Within DFT-r2SCAN, Sc3IrZn3Ge2 in P-62m is found to have a ratio of absorption cross-section to particle volume for a small sphere suspended in water at wavelengths of 400 to 700 nm of 13 μm²/μm³ and a ratio of absorption cross-section to particle volume for a small sphere suspended in water at wavelengths of 700 to 1350 nm of 5.5 μm²/μm³.
Within DFT-r2SCAN, Sc4Sn3 in No. 220 is found to have a ratio of absorption cross-section to particle volume for a small sphere suspended in water at wavelengths of 400 to 700 nm of 16 μm²/μm³ and a ratio of absorption cross-section to particle volume for a small sphere suspended in water at wavelengths of 700 to 1350 nm of 5.0 μm²/μm³.
Pt3Y5 in No. 193 was studied in DFT-r2SCAN, where its ratio of absorption cross-section to particle volume for a small sphere suspended in water at wavelengths of 400 to 700 nm equals 24 μm²/μm³ and its ratio of absorption cross-section to particle volume for a small sphere suspended in water at wavelengths of 700 to 1350 nm equals 5.0 μm²/μm³.
IrLaMg4 in No. 51 was studied in DFT-r2SCAN, where its ratio of absorption cross-section to particle volume for a small sphere suspended in water at wavelengths of 400 to 700 nm equals 23 μm²/μm³ and its ratio of absorption cross-section to particle volume for a small sphere suspended in water at wavelengths of 700 to 1350 nm equals 5.2 μm²/μm³.
Within r²SCAN+rVV10, Sb3Sc2Zr in No. 139 is found to have a ratio of absorption cross-section to particle volume for a small sphere suspended in water at wavelengths of 400 to 700 nm of 13 μm²/μm³ and a ratio of absorption cross-section to particle volume for a small sphere suspended in water at wavelengths of 700 to 1350 nm of 7.1 μm²/μm³.
Within DFT-r2SCAN, Pd3Au2Sb2 in C2/m is found to have a ratio of absorption cross-section to particle volume for a small sphere suspended in water at wavelengths of 400 to 700 nm of 16 μm²/μm³ and a ratio of absorption cross-section to particle volume for a small sphere suspended in water at wavelengths of 700 to 1350 nm of 4.6 μm²/μm³.
FeGeMnTi in No. 216 was studied in DFT-r2SCAN, where its ratio of absorption cross-section to particle volume for a small sphere suspended in water at wavelengths of 400 to 700 nm equals 12 μm²/μm³ and its ratio of absorption cross-section to particle volume for a small sphere suspended in water at wavelengths of 700 to 1350 nm equals 4.2 μm²/μm³.
InPd6Pt in No. 12 was studied in DFT-r2SCAN, where its ratio of absorption cross-section to particle volume for a small sphere suspended in water at wavelengths of 400 to 700 nm equals 17 μm²/μm³ and its ratio of absorption cross-section to particle volume for a small sphere suspended in water at wavelengths of 700 to 1350 nm equals 3.4 μm²/μm³.
Within DFT-r2SCAN, Ga6La2Mg in No. 164 is found to have a ratio of absorption cross-section to particle volume for a small sphere suspended in water at wavelengths of 400 to 700 nm of 11 μm²/μm³ and a ratio of absorption cross-section to particle volume for a small sphere suspended in water at wavelengths of 700 to 1350 nm of 3.2 μm²/μm³.
Within DFT-r2SCAN, Ga2Mg3Pd4 in No. 164 is found to have a ratio of absorption cross-section to particle volume for a small sphere suspended in water at wavelengths of 400 to 700 nm of 33 μm²/μm³ and a ratio of absorption cross-section to particle volume for a small sphere suspended in water at wavelengths of 700 to 1350 nm of 3.1 μm²/μm³.
CrRhTaTi in No. 216 was studied in DFT-r2SCAN, where its ratio of absorption cross-section to particle volume for a small sphere suspended in water at wavelengths of 400 to 700 nm equals 8.8 μm²/μm³ and its ratio of absorption cross-section to particle volume for a small sphere suspended in water at wavelengths of 700 to 1350 nm equals 3.0 μm²/μm³.
Within DFT-r2SCAN, GaS3Sc4 in No. 139 is found to have a ratio of absorption cross-section to particle volume for a small sphere suspended in water at wavelengths of 400 to 700 nm of 22 μm²/μm³ and a ratio of absorption cross-section to particle volume for a small sphere suspended in water at wavelengths of 700 to 1350 nm of 7.9 μm²/μm³.